Computed values

We ran r2SCAN+rVV10 on zinc-blende gallium arsenide [F-43m] and found that its density is 5.34 g/cm³, its energy above competing phases is -441 meV/atom and its cohesive energy is 3.49 eV/atom. When it is measured, the density is 5.32 g/cm³ (semi-insulating) and the cohesive energy is 146 kcal/mol (ZnS type, atomization enthalpy at 298 K, thermochemical cycle). When La2OSe2 [P21/c] (T/K = 300) is calculated with DFT-r2SCAN, the median free path (heat carriers) is 31 nm, the median speed (heat carriers) is 2.1 km/s and the median lifetime (heat carriers) is 13 ps. When 3R-molybdenum diselenide is calculated with r2SCAN+rVV10, the thermal pressure at 300 K (a) is 1.7 MPa/K, the thermal pressure at 300 K (b) is 1.7 MPa/K and the thermal pressure at 300 K (c) is 0.62 MPa/K. When holes in La3BO3N2 [Pnma] is calculated with HSE06+SOC, the Seebeck coefficient at 600 K (doping 1e+18 per cm³) is 649 μV/K, the Seebeck coefficient at 600 K (doping 1e+19 per cm³) is 451 μV/K, the Seebeck coefficient at 600 K (doping 1e+20 per cm³) is 259 μV/K and the Seebeck coefficient at 600 K (doping 1e+21 per cm³) is 95 μV/K. We ran PET-OMAD-S (machine-learned potential) on the (0001) surface of BaSn3 [P63/mmc] (5.4 Å film) and found that its surface energy is 0.36 J/m2. We ran DFT-r2SCAN on BiHfNbO6 [P42nm] and found that its field gradient Vzz (Bi) is -12.8 ×10²¹ V/m², its field gradient's asymmetry (Bi) is 0.73, its quadrupole coupling size (Bi) is 130 MHz, its highest NQR line (Bi) is 20.8 MHz, its field gradient Vzz (Hf) is -9.22 ×10²¹ V/m² and its field gradient's asymmetry (Hf) is 0.73. We ran r2SCAN+rVV10, harmonic on LaAl3Br12 [P3121] and found that its lowest optical phonon at Γ (negative if imaginary) by r2SCAN is -4 cm⁻¹, its highest phonon at Γ without the LO shift by r2SCAN is 472 cm⁻¹ and its top of the phonon spectrum by r2SCAN is 475 cm⁻¹. When SnSe (tin monoselenide) [P21/m] (T/K = 300) is calculated with r2SCAN+rVV10, the frequency below which heat is carried in 100 nm grains (50%) is 48 cm-1 and the frequency below which heat is carried in 100 nm grains (90%) is 131 cm-1. When Hf3Te2(001) [I4/mmm]/ZnSe(100) [F-43m] is calculated with r2SCAN+rVV10 (remark: this method failed a lab check: work of separation), the work of separation is 0.33 J/m². When YMg2Cu2 [I4/mmm] is calculated with DFT-r2SCAN, the states at the Fermi level per eV per atom of its element (Y 4d) is 1.27 and the states at the Fermi level per eV per atom of its element (Cu 3d) is 0.089. When the point defect In_Ga (4-fold site) in Y2Pt4Ga3Si [C222] (sublattice concentration 1/9) is calculated with PET-OMAD-S (machine-learned potential), the substitution energy is 1.01 eV. We ran DFT-r2SCAN on Sr2AcSbO6 [P21/c] and found that its formation energy is -2.81 eV/atom. We ran MS1 on Ba2PtPdPb4 [Amm2] and found that its density of states within about 0.2 eV of the Fermi level is 0.365 states/eV per atom. We ran SG4 on CuMgAlSe3 [Cm] (remark: doubtful) and found that its hole mass (harmonic mean over directions) is 0.803 m_e. When MoPtAl [Cmmm] is calculated with DFT-r2SCAN, the formation energy is -0.43 eV/atom. We ran the study of doping limits (r2SCAN, against HSE06's band edges) on SrBe2N2 [I4/mcm] and found that its n-type doping limit below the conduction-band bottom is -0.93 eV, its p-type doping limit above the valence-band top is 0.41 eV and its higher doping limit is 0.41 eV.